{"compound": "cesium tellurate (010) surface", "space_group": "Pnma, #62", "method": "HSE06, as a correction to r2SCAN+rVV10", "surface ionisation energy by HSE06 [eV]": 7.72, "surface electron affinity by HSE06 [eV]": 2.64}
{"compound": "Cd4F7NO3 (40-1) surface", "space_group": "Cm, #8", "method": "HSE06, as a correction to r2SCAN+rVV10", "remark": "a learned potential puts a cut that couldn't be used 0.30 J/m² lower", "surface ionisation energy by HSE06 [eV]": 8.50, "surface electron affinity by HSE06 at the most stable face [eV]": 4.16}
{"compound": "Cs3Li2MgPSSe (001) surface", "space_group": "P2_1/m, #11", "method": "HSE06, as a correction to r2SCAN+rVV10", "surface ionisation energy by HSE06 [eV]": 1.83, "surface electron affinity by HSE06 at the most stable face [eV]": -0.65}